Calculated properties

| Formula | Symmetry | Functional | Remark | Result |
|---|---|---|---|---|
| C16H12Mn3N2O16 | P-1, triclinic | r²SCAN+rVV10 | - | elastic modulus c45 5.8 GPa; elastic modulus c46 -2.7 GPa; elastic modulus c56 2.1 GPa |
| half-Heusler MnNiSb | F-43m | r2SCAN | - | elastic modulus c11 179 GPa; elastic modulus c12 77.1 GPa; elastic modulus c44 60.2 GPa |
| InSbSe3 | Cmc21, orthorhombic | r²SCAN+rVV10 | elastically unstable | elastic modulus c11 96.1 GPa; elastic modulus c12 20.5 GPa; elastic modulus c13 34.4 GPa; elastic modulus c22 41.0 GPa; elastic modulus c23 8.0 GPa; elastic modulus c33 73.2 GPa |
| Nb2NiSe2S4 | C2/m | r²SCAN+rVV10 | - | elastic modulus c46 -2.9 GPa |
| La2NiPt3Si4 | P-4m2, tetragonal | r2SCAN | - | elastic modulus c11 239 GPa; elastic modulus c12 79.1 GPa; elastic modulus c13 119 GPa; elastic modulus c33 213 GPa; elastic modulus c44 76.0 GPa; elastic modulus c66 36.3 GPa |
| CaFe3N3 | P21/m, monoclinic | r2SCAN | - | elastic modulus c11 220 GPa; elastic modulus c12 60.4 GPa; elastic modulus c13 63.4 GPa; elastic modulus c22 206 GPa; elastic modulus c23 47.8 GPa; elastic modulus c33 170 GPa |
| Y2In3Ge3 | Pmmm | r2SCAN | - | elastic modulus c44 29.3 GPa; elastic modulus c55 24.4 GPa; elastic modulus c66 28.2 GPa |
| La4PtPSe2 | P2/m | r²SCAN+rVV10 | - | elastic modulus c44 41.6 GPa; elastic modulus c55 28.6 GPa; elastic modulus c66 32.1 GPa; elastic modulus c15 5.8 GPa; elastic modulus c25 6.7 GPa; elastic modulus c35 6.6 GPa |
| Na2Cu2Si4O11 | P-1, triclinic | r2SCAN | - | elastic modulus c11 173 GPa; elastic modulus c12 48.9 GPa; elastic modulus c13 44.5 GPa; elastic modulus c22 164 GPa; elastic modulus c23 36.3 GPa; elastic modulus c33 91.4 GPa |
| La4Si4I3 | C2/m, monoclinic | r²SCAN+rVV10 | - | elastic modulus c44 28.2 GPa; elastic modulus c55 30.8 GPa; elastic modulus c66 24.6 GPa; elastic modulus c15 6.7 GPa; elastic modulus c25 -3.0 GPa; elastic modulus c35 -2.7 GPa |
| CuMg2(PO4)2 | P-1, triclinic | r2SCAN | - | elastic modulus c44 58.9 GPa; elastic modulus c55 45.1 GPa; elastic modulus c66 64.6 GPa; elastic modulus c14 -20.2 GPa; elastic modulus c15 26.3 GPa; elastic modulus c16 -4.1 GPa |
| BaCrSeO6 | C2 | r2SCAN | - | elastic modulus c46 -23.8 GPa |
| Zn2InSiAs4 | I-42m, tetragonal | r2SCAN | - | elastic modulus c11 88.5 GPa; elastic modulus c12 57.6 GPa; elastic modulus c13 57.4 GPa; elastic modulus c33 87.2 GPa; elastic modulus c44 34.9 GPa; elastic modulus c66 24.1 GPa |
| Ti2Zn3In3 | Pmmm | r2SCAN | - | elastic modulus c11 177 GPa; elastic modulus c12 59.9 GPa; elastic modulus c13 63.4 GPa; elastic modulus c22 172 GPa; elastic modulus c23 59.8 GPa; elastic modulus c33 174 GPa |
| BaCaSiS4 | P21/m, monoclinic | r²SCAN+rVV10 | elastically unstable | elastic modulus c44 21.4 GPa; elastic modulus c55 30.5 GPa; elastic modulus c66 -0.1 GPa; elastic modulus c15 -18.6 GPa; elastic modulus c25 0.8 GPa; elastic modulus c35 8.3 GPa |
| BaCu3 | Pmmn | r2SCAN | - | elastic modulus c11 115 GPa; elastic modulus c12 35.3 GPa; elastic modulus c13 20.4 GPa; elastic modulus c22 69.8 GPa; elastic modulus c23 40.6 GPa; elastic modulus c33 79.3 GPa |